DFT results

1T-ZrTe2 [No. 164] by r2SCAN+rVV10 → average phonon frequency of the Zr atoms 129 cm-1, average phonon frequency of the Te atoms 106 cm-1
LiYbF4 [I41/a] by r2SCAN → average phonon frequency of the Li atoms 402 cm-1, average phonon frequency of the Yb atoms 142 cm-1, average phonon frequency of the F atoms 297 cm-1
cubic CrAsTe [No. 198] by r2SCAN → average phonon frequency of the Cr atoms 213 cm-1, average phonon frequency of the As atoms 165 cm-1, average phonon frequency of the Te atoms 126 cm-1
beta-TcCl3 by r2SCAN+rVV10 → average phonon frequency of the Tc atoms 207 cm-1, average phonon frequency of the Cl atoms 221 cm-1
half-Heusler ZrPdSn by r2SCAN → average phonon frequency of the Zr atoms 169 cm-1, average phonon frequency of the Pd atoms 150 cm-1, average phonon frequency of the Sn atoms 140 cm-1
orthorhombic Cu2ZnSnTe2Se2 [No. 42] by r2SCAN+rVV10 → first moment of the normalized phonon density of states 132 cm-1, Debye temperature from the mean phonon frequency 253 K, largest frequency gap in the phonon band structure 0 cm-1, vibrational energy at 0 K 24.5 meV/atom, mass-specific isochoric heat capacity at 298 K 0.265 J g⁻¹ K⁻¹
triclinic Tb6OsI10 [No. 2] by r2SCAN+rVV10 → first moment of the normalized phonon density of states 89 cm-1, Debye temperature from the mean phonon frequency 172 K, largest frequency gap in the phonon band structure 8 cm-1, vibrational energy at 0 K 16.6 meV/atom, mass-specific isochoric heat capacity at 298 K 0.173 J g⁻¹ K⁻¹
hexagonal Ba2RhTaO6 [No. 194] by r2SCAN → average phonon frequency of the Ba atoms 103 cm-1, average phonon frequency of the Rh atoms 257 cm-1, average phonon frequency of the Ta atoms 186 cm-1, average phonon frequency of the O atoms 421 cm-1
demicheleite-(Cl) (BiSCl) by r2SCAN+rVV10 → average phonon frequency of the Bi atoms 78 cm-1, average phonon frequency of the S atoms 247 cm-1, average phonon frequency of the Cl atoms 134 cm-1